Computed values

| crystal | symmetry | theory | result |
|---|---|---|---|
| Ag8AuF6 | P-3 | r²SCAN | mean Bader basin volume (Ag) 17.2 Å³; mean Bader basin volume (Au) 23.5 Å³; mean Bader basin volume (F) 11.9 Å³ |
| Ag2B4O7 | P-1 | r²SCAN | mean Bader basin volume (Ag) 19.4 Å³; mean Bader basin volume (B) 1.4 Å³; mean Bader basin volume (O) 13.2 Å³ |